First-principles data

[r2SCAN+rVV10] VMo2O8 (P-3m1): volume of the conventional unit cell = 158.3 Å³, number of atoms in the cell = 11
[PBEsol] FeNbVO6 (P1): volume of the conventional unit cell (9 atoms) = 104.2 Å³
[r²SCAN] Sr2PdPt (R3m): unit cell volume (hexagonal axes, Z = 3) = 404.9 Å³, volume per atom = 33.74 Å³
[r²SCAN] Zn3S2Te (P63mc): volume of the unit cell = 269.6 Å³, number of atoms in the cell = 12
[r²SCAN] yttrium oxysulfate (I-42m): volume of the conventional unit cell = 228.2 Å³, number of formula units Z = 2
[PBEsol] Ca4RhGa3 (Pmm2): unit cell volume = 196.8 Å³, number of atoms in the cell = 8
[r²SCAN] monoclinic copper germanium sulfide: volume of the unit cell = 438.2 Å³, number of atoms in the cell = 24
[PET-OMat-S (machine-learned potential)] ordered SrMn2Sn0.5Si1.5 (Amm2): volume of the unit cell = 380.4 Å³, number of atoms in the cell = 20
[r2SCAN+rVV10] 4H-tin disulfide: unit cell volume (6 atoms) = 138.6 Å³
[r²SCAN] CaMg3CdB (P-3m1): conventional cell volume = 249.7 Å³, number of formula units Z = 2
[PET-OMat-S (machine-learned potential)] RuCo2Ag (P3m1): unit cell volume = 53.74 Å³, number of atoms in the cell = 4
[r²SCAN] Sc2YN3 (P21/m): unit cell volume = 150.5 Å³, number of atoms in the cell = 12
[r²SCAN] MoW2O9 (Cmmm): unit cell volume = 357.9 Å³, number of formula units Z = 2
[r2SCAN+rVV10] In5SnSb3Te (P1): volume of the unit cell (10 atoms) = 351.5 Å³
[LDA] Mg3Cu3P4 (P-43m): volume of the unit cell = 170.2 Å³, number of atoms in the cell = 10
[r²SCAN] Zr3Pt2 (I4/mmm): unit cell volume (Z = 2) = 194.6 Å³, volume per atom = 19.46 Å³
[r²SCAN] Sn6As4OS (P1): volume of the unit cell = 286.7 Å³, number of formula units Z = 1
[r²SCAN] Lu3Au3Sb4 (I-43d): volume of the unit cell (40 atoms) = 939.2 Å³
[PBEsol] Ti2TaSi3 (Pmmm): unit cell volume = 86.73 Å³, number of formula units Z = 1
[SevenNet-l3i5 (machine-learned potential)] InAl2 (C2/m): cell volume V = 121.8 Å³, number of atoms in the cell = 6, volume per atom = 20.29 Å³
[r2SCAN+rVV10] Ba10As4O3 (I4/mmm): unit cell volume (Z = 2) = 1036 Å³
[r2SCAN+rVV10] Rb2KMg2F7 (I4/mmm): unit cell volume (24 atoms) = 345.8 Å³
[PBEsol] Sc2CuGa (P4/mmm): volume of the conventional unit cell (Z = 1) = 69.80 Å³
[r²SCAN] LaNi4Pt (Cmmm): unit cell volume (Z = 2) = 178.6 Å³
[r²SCAN] LaCoGa5 (P4/mmm): conventional cell volume (7 atoms) = 129.3 Å³
[r2SCAN+U] AgCu5Ge5BO18 (P1): cell volume = 493.5 Å³, number of formula units Z = 1, volume per atom = 16.45 Å³
[r2SCAN+D3] selenium (C2/m): conventional cell volume (6 atoms) = 154.0 Å³
[LDA] TiAl (P2/m): cell volume = 92.03 Å³, number of formula units Z = 3
[HSE06+D3] C16H11IO (P1): unit cell volume (29 atoms) = 326.0 Å³
[PBEsol] Li8I7Cl (Fm-3m): volume of the conventional unit cell = 1588 Å³, number of formula units Z = 4
[HISS+SOC] HfCu4Zn (F-43m): unit-cell volume = 328.0 Å³, number of atoms in the cell = 24
[PBEsol] gallium antimonide: unit cell volume = 227.9 Å³, number of formula units Z = 4